Simulation summary

We ran r2SCAN meta-GGA on a neutral Ba vacancy in witherite (BaCO3) in Pnma (Ba-rich) and found that its unrelaxed formation energy is 11.15 eV.
We ran r2SCAN meta-GGA on NbRh2Pd2 in Cmcm and found that its mean interband ε2 from 800 to 2500 nm is 61.